DFT results

formula; symmetry; case; theory; remark; result
CdHg2In3Sb3S3; Cm; -; AM05; -; E_mix (ref. CdInSbS and HgInSbS, both R3m) -1.335 meV per atom
Cs2BrClF2; I4mm; -; PET-MAD-S 1.6 (machine-learned potential); -; mean atomic volume 30.2 Å^3/atom
rhombohedral B2NP; R3m; -; hybrid DFT (HSE06); -; "a 2.891 Å; cell length c 14.38 Å; density 3.188 g/cm^3; mean nearest-neighbour distance 1.681 Å; minimum first-shell distance around B 1.573 Å; first-shell B bond distance (max.) 1.958 Å"
Y2PdSi3; P6/mmm; -; DFT (r2SCAN); -; "elastic tensor component C11 250 GPa; elastic tensor component C12 91.1 GPa; elastic tensor component C13 48.6 GPa; elastic tensor component C33 153 GPa; elastic tensor component C44 59.9 GPa"
orthorhombic Al2Br8Ti; Pnnm; -; hybrid DFT (HSE06); -; calculated lowest direct bandgap 3.05 eV
CsGdTe4; P4/nbm; at 300 K; r²SCAN+rVV10; -; "intragranular κ_lat along the a axis (grain size 100 nm) 1.0 W m⁻¹ K⁻¹; grain-interior phonon thermal conductivity parallel to b at 100 nm grain size 1.0 W m⁻¹ K⁻¹; phonon thermal conductivity in the c direction inside one 100 nm grain 0.44 W m⁻¹ K⁻¹"
tetragonal GaLiPdPt; P4mm; -; PBEsol+DMFT; -; calculated band gap 0.00 eV
TaNSe; R-3m; at 300 K; r²SCAN+rVV10; -; "cubic anharmonicity of the forces at classical thermal amplitudes as a percentage of the harmonic term 13; 100 × τ_4ph⁻¹/τ_total⁻¹ for heat-carrying modes 3; coherence contribution to lattice thermal conductivity in percent 0.00"
rhombohedral AgAu2Mg4; R-3m; -; DFT (r2SCAN); -; E_f -0.47 eV/atom
aluminogermanate sodalite Al3BrGe3Na4O12; -; -; DFT (r2SCAN); signs depend on the cell's orientation; clamped-ion electro-optic coefficient r41 -0.50 pm/V
NaAg3F4; Pmmn; -; DFT (r2SCAN); -; "energy above the convex hull 79 meV per atom; cohesive energy per atom 3.18 eV/atom; density 5.47 g/cm^3"
CuCoCrF6; P-31c; -; r²SCAN+U; -; "me* (DOS) 11 m_0; effective density of states at the conduction band edge at 300 K 8.6e+20 per cm³; spacing of the two lowest conduction bands in the spin channel of the CBM 0.00 eV; energy offset to the CBM of the other spin channel 0.18 eV; hole effective mass mh* 13 m_0; mdh* 18 m_0"
InTaO4; I41md; -; HSE06+BSE; -; BSE refractive index at 589 nm 2.269
orthorhombic AlCoSc; Amm2; -; DFT (r2SCAN); -; "d ln μ/d ln V of the magnetic moment μ 3.03; incompressibility K 108 GPa"
TiRh5Al4; P4/mmm; -; DFT (r2SCAN); -; "Drude plasma energy ħΩ_p 4.06 eV; Fermi velocity vF (rms) 5.19 ×10⁵ m/s; product of electrical resistivity ρ and carrier mean free path λ 18.3 ×10⁻¹⁶ Ω m²; minimum plasma frequency 3.96 eV; largest principal plasma frequency 4.27 eV; ρλ along the most favorable axis 17.7 ×10⁻¹⁶ Ω m²"
tetragonal FeNi(100) deposited on cubic MgS(100), coincidence cell 2; -; -; r²SCAN+rVV10; -; "minimum atom–atom distance between film and substrate 2.20 Å; interface dipole potential 0.970 eV"
orthorhombic NbTi2Zr; Pmma; -; DFT (r2SCAN); -; "Drude plasma energy ħΩ_p 3.36 eV; Fermi velocity vF (rms) 3.00 ×10⁵ m/s; product of electrical resistivity ρ and carrier mean free path λ 14.2 ×10⁻¹⁶ Ω m²; minimum plasma frequency 2.52 eV; largest principal plasma frequency 4.22 eV; ρλ along the most favorable axis 9.29 ×10⁻¹⁶ Ω m²"
γ-InSe; -; H interstitial; hybrid DFT (HSE06); -; "E(+1/−1) - E_VBM 0.80 eV; E_CBM - E(+1/−1) 0.35 eV"
orthorhombic BaLiS3Y; Cmcm; -; DFT (r2SCAN); -; "shortest Li–S distance 2.37 Å; shortest Y–S distance 2.72 Å; shortest Ba–S distance 3.17 Å"
monoclinic Mo3Se7TeW; Pm; neutral Se vacancy defect (site 7 of 7), 24-atom simulation cell; DFT-LDA; -; calculated electronic gap between occupied and empty levels 0.190 eV
rhombohedral C2Ca3Ni6Pt; R-3m; -; DFT (r2SCAN); -; "imaginary dielectric function ε2 (interband only) at 0.5 eV 66; imaginary dielectric function ε2 (interband only) at 0.75 eV 43; imaginary dielectric function ε2 (interband only) at 1 eV 26; imaginary dielectric function ε2 (interband only) at 1.25 eV 27; imaginary dielectric function ε2 (interband only) at 1.5 eV 26; imaginary dielectric function ε2 (interband only) at 2 eV 19"
monoclinic As8O32PbSr3Zr4; C2; -; DFT (PBEsol); -; "density 4.52 g/cm^3; energy relative to competing phases 54 meV per atom"
monoclinic AuI6Mn; C2/m; -; r²SCAN+U+rVV10; -; net spin moment 0.50 Bohr magnetons per atom
tetragonal TaP(001) deposited on body-centered cubic W(110), coincidence cell 2; -; -; r²SCAN+rVV10; -; minimum atom–atom distance between film and substrate 2.62 Å